formula & symmetry & case & functional & remark & result \\
\hline
Fm-3m PbSe(110) on P212121 KAs(001) & - & - & r²SCAN+rVV10 with HSE06 band edges & - & barrier height for holes going from PbSe to KAs -0.535 eV; barrier height for electrons going from KAs to PbSe -1.57 eV \\
BaLa2ZnO5 & No. 140 & missing Ba atom & r²SCAN with HSE06 band edges & further charges may be stable & transition level (+2/−1) above E_v 0.31 eV; transition level (+2/−1) below E_c 4.34 eV; double acceptor level (−1/−2) above E_v 0.62 eV; double acceptor level (−1/−2) below E_c 4.03 eV \\